Computed values

MgCuAs (F-43m) by DFT-r2SCAN => bulk modulus B 87 GPa
Ba₂CN₂BrCl (Cm) by r²SCAN+rVV10 => bulk modulus B 39 GPa
AgIr2F11 (I4/mcm) by DFT-r2SCAN => bulk modulus B 33 GPa
Ni₂LaGeSb (P4/nmm) by DFT-r2SCAN => bulk modulus B 113 GPa
TiNiPd2 (P4/mmm) by PET-OMat-S (machine-learned potential) => bulk modulus B 181 GPa
Am2Ti2O5S2 (I4/mmm) by DFT-r2SCAN => bulk modulus B 134 GPa
Ba-Ag-Zn compound Ba₂AgZn₃ (Cm) by DFT-r2SCAN => bulk modulus B 32 GPa
potassium silver iodide K₂AgI₃ (Pnma) by r²SCAN+rVV10 => bulk modulus B 16 GPa
weberite-type TaSm₃O₇ (Cmcm) by DFT-r2SCAN => bulk modulus B 169 GPa
MnBa₂S₃F₂ (Pnma) by DFT-r2SCAN => bulk modulus B 43 GPa
ScPO₄ (Cmmm) by PET-OMAD-S (machine-learned potential) => bulk modulus B 220 GPa
Hf-Mn-Ga compound HfMnGa₅ (P4/mmm) by DFT-r2SCAN => bulk modulus B 97 GPa
hafnium aluminum oxide Hf₂AlO (P6₃/mmc) by DFT-PBEsol => bulk modulus B 160 GPa
Sc-Fe-In compound ScFe₂In (Pmma) by DFT-r2SCAN => bulk modulus B 95 GPa
sodium lutetium bismuth oxide NaLuBi₂O₆ (R3) by SevenNet-0 (machine-learned potential) => bulk modulus B 82 GPa
BaRh2(P2O7)2 (P-1) by DFT-r2SCAN => bulk modulus B 65 GPa
Ca-Zn-Ga compound Ca₄Zn₂Ga (R3̄m) by DFT-r2SCAN => bulk modulus B 29 GPa
Li2Si2O5·10H2O (Cc) by r²SCAN+rVV10 => bulk modulus B 23 GPa
Ti4In2C (I41/amd) by DFT-r2SCAN => bulk modulus B 129 GPa
SrNb2O6 (Pbam) by DFT-PBEsol => bulk modulus B 123 GPa
Cd4Be3Si3O12Te (P-43n) by DFT-r2SCAN => bulk modulus B 121 GPa
calcium strontium telluride Ca₄SrTe₅ (R3̄m) by PET-MAD-S 1.6 (machine-learned potential) => bulk modulus B 40 GPa
Ni-Pd-Zn compound NiPdZn₄ (C2/m) by DFT-r2SCAN => bulk modulus B 140 GPa
tungsten aluminum carbide W₂AlC (P6₃/mmc) by DFT-r2SCAN => bulk modulus B 225 GPa